First-principles data

monoclinic Ga3Sc6Cd2Mg (C2/m) / r2SCAN+SOC / volume per atom: 20.2 A^3/atom
CaTlH (P4/nmm) / DFT-r2SCAN / C_abs/V of a small sphere in water (400–700 nm): 13 μm²/μm³ / C_abs/V of a small sphere in water (700–1350 nm): 7.7 μm²/μm³
orthorhombic GeO2 (Pbcn) / DFT-r2SCAN / average partial charge on germanium by Bader partitioning: 2.59 e / average partial charge on oxygen by Bader partitioning: -1.30 e
monoclinic Pd3Te2Se2 (C2/m) / DFT-r2SCAN / real part of the dielectric function at 633 nm: -15 / Im(ε) at 633 nm: 18
orthorhombic Nb6TaSb (Amm2), 121Sb Mössbauer resonance / DFT-r2SCAN / Sb Mössbauer shift δ (w.r.t. InSb): 2.92 mm/s / quadrupolar coupling constant at the Sb nucleus: 2.97 mm/s / electric field gradient Vzz at Sb: -6.78 ×10²¹ V/m² / η of the EFG at Sb: 0.27
Na2SiMoN4 (I-4), +4.5% biaxial strain in the (001) plane / HISS / calculated Eg^dir: 4.101 eV
monoclinic CaAsO2Cl (P21/m) / DFT-PBEsol / lowest zone-center optical phonon frequency (negative if imaginary): -173.7 cm^-1 / average electronic part of the relative permittivity: 3.839 / zero-frequency electronic refractive index (directional average): 1.959
AtI (Cmcm) / r2SCAN+rVV10 shifted to the HSE06 gap / RI at 589 nm (along a): 2.06 / b-axis refractive index at 589 nm: 3.69 / refractive index along the c axis at 589 nm: 4.82
tetragonal MoTl2OF5 (I4mm) / r2SCAN+U+rVV10 / calculated smallest direct gap: 2.81 eV / calculated SOC-corrected band gap: 2.58 eV
monoclinic TiAsO4F (C2/c) / DFT-r2SCAN / ωLO,max: 990 cm^-1
monoclinic SnMg2I6 (C2/m) / r2SCAN+rVV10 / density of states effective mass of holes: 1.3 m₀ / hole effective density of states (Nv) at room temperature: 3.8e+19 per cm³ / energy separation between the two highest valence bands: 0.98 eV
hexagonal ScYO3 (P63/mmc) / DFT-r2SCAN / calculated smallest direct gap: 3.73 eV
tetragonal HfMg2Sc2 (I4/mmm) / DFT-r2SCAN / η of the EFG at Hf: 0.00 / magnitude of the Hf quadrupole coupling constant: 743 MHz / highest zero-field quadrupole resonance frequency of the Hf nuclei: 159 MHz
tetragonal Pt4La4Sr (I4/m), H_{i} center / DFT-r2SCAN (remark: in a cell of 9 atoms) / binding energy Eb of one inserted H atom: 0.51 eV / volume occupied by a single inserted H atom: -10.9 Å^3
monoclinic In2Au2Se3S (C2) / r2SCAN and r2SCAN+rVV10 / high-frequency dielectric constant: 7.97 / ionic permittivity: 4.69 / refractive index n: 2.82 / birefringence: 0.097 / sub-bandgap reflectance: 0.227 / αel: 34.5 Å³ per formula unit
monoclinic Rh2PaY2 (C2/c) / DFT-r2SCAN (remark: the magnetic order is undecided) / maximum local magnetic moment: 0.04 μB / saturation magnetization: 0.02 T / magnitude of the spin polarization at the Fermi level: 11 % / min(E_non-FM) − EFM: 2 meV per magnetic atom
SrLa8Co4 (I4/m) / DFT-r2SCAN / E_form: 0.03 eV per atom
rhombohedral MoTa3SeS7 (R3m) / r2SCAN+rVV10 / E_form: -1.12 eV per atom
monoclinic ZnY2O4 (C2/m), positive charge carriers (holes) / r2SCAN+SOC / thermoelectric power (TEP) at 900 K with doping of 1e+18 per cubic centimetre: 760 uV/K / thermoelectric power (TEP) at 900 K with doping of 1e+19 per cubic centimetre: 562 uV/K / thermoelectric power (TEP) at 900 K with doping of 1e+20 per cubic centimetre: 366 uV/K / thermoelectric power (TEP) at 900 K with doping of 1e+21 per cubic centimetre: 185 uV/K
a-HfO2 covered by crystalline Ta, interfacial oxygen 7 nm⁻² / DFT-r2SCAN (remark: a learned potential made the glass) / work function of the metal surface exposed by separating the interface: 4.826 eV / work per unit area to separate the interface without relaxation: 2.080 J m⁻²
Cs4Rb2Zn2O5 (C2/m) / DFT-r2SCAN / E_above_hull: 6 meV per atom / cohesive energy (E_coh): 3.02 eV per atom / crystal density: 4.82 g cm⁻³
rhombohedral Sn2Nb3Ti3 (R32) / DFT-r2SCAN / E_form: -0.28 eV per atom
orthorhombic TcBa2NaN4 (Pmmn) / DFT-r2SCAN / E_above_hull: 0.0 meV per atom / cohesive energy (E_coh): 4.60 eV per atom / crystal density: 4.98 g cm⁻³
trigonal IrFeMgO6 (P-31c) / r2SCAN+U / rms vibrational amplitude of magnesium in the c direction at 298 K: 0.088 Å / Mg RMS displacement ⊥ c at 298 K: 0.066 Å / rms vibrational amplitude of iron in the c direction at 298 K: 0.072 Å / Fe RMS displacement ⊥ c at 298 K: 0.073 Å / rms vibrational amplitude of iridium in the c direction at 298 K: 0.056 Å / Ir RMS displacement ⊥ c at 298 K: 0.051 Å
orthorhombic BiSr2CsO5 (Immm) / r2SCAN shifted to the HSE06 gap / RI at 589 nm (along a): 1.99 / b-axis refractive index at 589 nm: 1.98 / refractive index along the c axis at 589 nm: 2.06
orthorhombic CdCu2SiTe2Se2 (Fmm2), In_{Cd} center / r2SCAN+rVV10 with HSE06 band edges / (+1/0) defect level above the top of the valence band: 1.03 eV / (+1/0) defect level below the bottom of the conduction band: 0.15 eV / (0/−1) defect level above the top of the valence band: 1.12 eV / (0/−1) defect level below the bottom of the conduction band: 0.06 eV
NiSe, slab cut parallel to the (0001) plane, approximately 8 Å thick / TM / electronic DOS in a window of about ±0.2 eV centered on the Fermi energy: 0.801 states/eV per atom
CaZnOS (P63mc), (11-20) surface, 5.6 Å film / r2SCAN+D3(BJ)-ATM (remark: doubtful: it includes the strain energy of another functional's geometry) / surface energy σ: 0.98 J m⁻²
tetragonal Mg2SrSi2 (I4/mmm) / SevenNet-l3i5 (machine-learned potential) / bulk modulus B0: 49 GPa
Pb16Zn4Ti3SnNb8O48 (Cm) / DFT-r2SCAN / calculated bandgap: 1.79 eV
orthorhombic WPa3N7 (C2221) / DFT-r2SCAN / average partial charge on protactinium by Bader partitioning: 2.64 e / average partial charge on tungsten by Bader partitioning: 2.65 e / average partial charge on nitrogen by Bader partitioning: -1.51 e
tetragonal ZnBaPF (P4/nmm), P_{F} center / r2SCAN with HSE06 band edges (remark: further charges may be stable) / number of unpaired spins in charge state 0: 2 / number of unpaired spins in charge state -1: 1